DFT results

hexagonal MgHf4GaC2 in P-6m2, hexagonal was studied in r2SCAN, where its reflectance (450 nm) equals 40 %, its reflectance (550 nm) equals 41 %, its reflectance (633 nm) equals 51 % and its reflectance (650 nm) equals 53 %.

Within r2SCAN, hexagonal LiC6 in P6/mmm, hexagonal is found to have a daylight through a 10 nm film of 92 %, a width of hyperbolic range of 1.09 eV and a mean interband ε2 from 800 to 2500 nm of 0.91.